Calculated properties

Crystal	Symmetry	Case	Functional	Result
TiIr₄Ga₃	Pmma, orthorhombic	-	DFT (r2SCAN)	convex hull distance ΔE_hull 55 meV per atom; cohesive energy Ec 5.83 eV per atom; DOS at EF 0.40 per eV per atom; bare linear specific-heat coefficient γb 7.60 mJ/(mol K²); crystal density 15.08 g/cm³; ΔHf (incl. SOC) -0.593 eV per atom
MoPt	P4/mmm, tetragonal	-	DFT (r2SCAN)	frequency of the lowest Γ-point optical mode (negative values denote imaginary frequencies) 129.5 cm^-1; linear CTE α_avg (300 K) 10.08 ×10⁻⁶ K⁻¹; in-plane (⊥ c) coefficient of linear thermal expansion at 300 K 13.04 ×10⁻⁶ K⁻¹; linear thermal expansion coefficient parallel to the c axis at 300 K 4.172 ×10⁻⁶ K⁻¹; Grüneisen γ(300 K) 3.343; constant-pressure heat capacity at 300 K 50.40 J/(mol K)
PtAl with 5 of 12 Al atoms replaced by In	-	-	DFT (r2SCAN)	volume change relative to the constituent elements -9.85 %; formation energy -0.8484 eV/atom; energy with respect to the most stable combination of other phases 0.0459 eV/atom
Mg₂CdSe₃	Cc, monoclinic	element: Cd	r2SCAN+rVV10, harmonic, at constant volume	lattice specific heat at 298 K in the harmonic approximation (r2SCAN) 139.2 J/(mol K)